First-principles data

Compound	Space group	System	Theory	Remark	Result
α-MgAgSb	-	strontium substitutional on silver (Sr$_{Ag}$), site 8e at 0.28 0.28 0.25	HSE06	further charges may be stable	transition level above valence band (+1/0) 0.30 eV; transition level below conduction band (+1/0) 0.00 eV
NaB$_{2}$NbO$_{6}$	R$\bar{3}$	-	r2SCAN	doubtful	mean electron effective mass 1.46 electron masses
Ca$_{8}$Ag$_{2}$Ga	Cm	-	r2SCAN	-	volume 34.1 Å³ per atom
Ca$_{2}$YCu$_{2}$Al$_{7}$	R$\bar{3}$m	-	r2SCAN	-	formation energy -0.41 eV per atom
Ti2CuGe	P4/mmm	-1% biaxial strain in the (001) plane	PET-OMat-S (machine-learned potential)	-	lowest optical phonon at the zone centre (negative if imaginary) 129.5 cm⁻¹
CaLa$_{2}$Ni$_{4}$In$_{2}$	C2/m	-	r2SCAN	-	mean Bader charge (Ca) 1.38 e; mean Bader charge (La) 1.24 e; mean Bader charge (Ni) -0.78 e; mean Bader charge (In) -0.36 e
RbEr$_{2}$CuS$_{4}$	Cmcm	-	r2SCAN	-	lattice thermal conductivity in its best direction at 300 K by the Boltzmann equation in r2SCAN 4.95 W/(m K)
Sc$_{2}$Fe$_{3}$Cu	P6$_{3}$/mmc	-	r2SCAN	-	unscreened plasma energy of free electrons 3.25 eV; least unscreened plasma energy over polarisations 3.16 eV; lowest plasmon 14.03 eV; plasmonic quality −ε1/ε2 at 633 nm 0.14; sunlight absorbed by an opaque piece 39 %; daylight through a 10 nm film 25 %
TaO$_{2}$I	Cmcm	-	r2SCAN+rVV10	-	vibrational free energy (50 K) 54 meV/atom; vibrational free energy (100 K) 51 meV/atom; vibrational free energy (200 K) 36 meV/atom; vibrational free energy (298 K) 12 meV/atom; vibrational free energy (600 K) -99 meV/atom; vibrational free energy (1000 K) -303 meV/atom
ordered Mg$_{0.5}$Zn$_{0.5}$Se$_{0.5}$S$_{0.5}$	P3m1	hydrogen interstitial defect (H$_{i}$)	r2SCAN with HSE06 band edges	-	transition level above valence band (+1/-1) 1.92 eV; transition level below conduction band (+1/-1) 0.94 eV
C$_{12}$H$_{22}$Co$_{5}$O$_{14}$	P$\bar{1}$	-	r2SCAN+rVV10	-	mean electron effective mass 45.00 electron masses
La$_{3}$AlO$_{6}$	Cmc2$_{1}$	-	r2SCAN	-	density 5.76 g/cm³; energy above competing phases 23 meV/atom; cohesive energy 6.87 eV/atom